formula; space group; theory; remark; result; observed
MgPoO3; #62; r²SCAN; -; "energy above hull 0.0 meV/atom; cohesive energy 4.33 eV/atom; density 7.75 g/cm³; formation energy with spin-orbit coupling -1.725 eV/atom"; -
ZrNbO4; #12; r²SCAN; -; "energy above hull 110 meV/atom; cohesive energy 7.07 eV/atom; density 4.90 g/cm³"; -
Pr2GaSbO7; #74; r²SCAN; 4f levels left out; "energy above hull 18 meV/atom; density 6.75 g/cm³; formation energy with spin-orbit coupling -2.678 eV/atom"; -
KLuP2S6; #2; r²SCAN; -; "energy above hull 0.0 meV/atom; cohesive energy 4.06 eV/atom; density 3.26 g/cm³"; -
strontium tantalum oxynitride; #46; r²SCAN; -; "energy above hull 0.0 meV/atom; cohesive energy 6.72 eV/atom; density 7.98 g/cm³; formation energy with spin-orbit coupling -2.672 eV/atom"; -
Sn3(PO4)F3; #146; r²SCAN; -; "energy above hull 0.0 meV/atom; cohesive energy 4.64 eV/atom; density 4.41 g/cm³; formation energy with spin-orbit coupling -2.161 eV/atom"; -
RbSbTeO6; #149; r²SCAN; -; "energy above hull 24 meV/atom; cohesive energy 4.00 eV/atom; density 4.69 g/cm³; formation energy with spin-orbit coupling -1.481 eV/atom"; -
BiSb3S6; #11; r2SCAN+rVV10; -; "energy above hull 22 meV/atom; cohesive energy 3.27 eV/atom; density 5.10 g/cm³; formation energy with spin-orbit coupling -0.289 eV/atom"; -
eta-carbide-type Zr4Pd2O; -; r²SCAN; -; "energy above hull 3 meV/atom; cohesive energy 6.07 eV/atom; density 8.07 g/cm³"; -
Na5Ca2Fe3(PO4)6; #1; r2SCAN+U; -; "energy above hull 0.0 meV/atom; density 3.37 g/cm³"; -
K2LiCuCl6; #14; r2SCAN+rVV10; -; "energy above hull 47 meV/atom; cohesive energy 3.12 eV/atom; density 2.56 g/cm³"; -
Cs2NbI5Br; #107; r2SCAN+rVV10; -; "energy above hull 0.0 meV/atom; cohesive energy 3.14 eV/atom; density 4.81 g/cm³; formation energy with spin-orbit coupling -1.227 eV/atom"; -
La2MgCrO6; #2; r2SCAN+U; -; "energy above hull 0.0 meV/atom; density 6.35 g/cm³"; -
graftonite-type iron(II) orthophosphate; -; r2SCAN+U; -; "energy above hull 15 meV/atom; density 3.92 g/cm³"; Fe3(PO4)2 (sarcopside, P21/c): density 3.94 g/cm³ (calculated from X-ray cell)
C40H28MnN2O6; #2; r2SCAN+rVV10; -; "energy above hull 215 meV/atom; cohesive energy 5.38 eV/atom; density 1.55 g/cm³"; -
Rb2TlNpBr6; P21/c; r2SCAN+U; -; "energy above hull 22 meV/atom; density 4.56 g/cm³"; -